Simulation summary

| Compound | Space group | Theory | Remark | E_f [eV/atom] |
|---|---|---|---|---|
| YCuS2 | P2/m | r2SCAN+D3(BJ) | doubtful: it includes the strain energy of another functional's geometry | -1.67 |
| ThCr2Si2-type SrPd2Sb2 | I4/mmm | r²SCAN | - | -0.81 |
| WCuSi | Cmcm | r²SCAN | - | -0.05 |
| InGeSe | R-3m | r2SCAN+rVV10 | - | -0.43 |
| AgAu3In | P21/m | r²SCAN | - | -0.11 |
| Sc3Se2S2 | C2/m | r²SCAN | - | -2.07 |
| HfTiCu4 | Cmmm | r²SCAN | - | -0.12 |
| BaCdPF | P4/nmm | r²SCAN | - | -2.05 |
| Sc2RuNi | Fm-3m | MS2 | - | -0.53 |
| Ca2PdPtGa4Sn2 | Amm2 | WC | - | -0.61 |
| La4Au9Al13 | P-6m2 | r²SCAN | - | -0.75 |
| Ca2PdSi | R3m | r2SCAN+rVV10 | - | -0.62 |